Calculated properties

formula; space group; method; mean atomic volume [Å³/atom]
C10H11N3O5; P-1; r2SCAN+rVV10; 9.0